crystal & symmetry & method & result \\
\hline
orthorhombic MnFe₂Co₃Ni₆ & #25 & DFT (PBEsol) & volume of the conventional unit cell 127.4 Å³; number of atoms in the cell 12 \\
cubic Sc₃BSn & #221 & PET-OMAD-S (machine-learned potential) & unit-cell volume (Z = 1) 97.43 Å³; volume per atom 19.49 Å³ \\
PbMgSSe & P3m1 & PET-MAD-S 1.6 (machine-learned potential) & volume of the unit cell 365.0 Å³; number of formula units Z 3; volume per atom 30.41 Å³ \\
tetragonal KPo₄Te₃ & #123 & r²SCAN+rVV10 & conventional cell volume 284.7 Å³; number of atoms in the cell 8; volume per atom 35.59 Å³ \\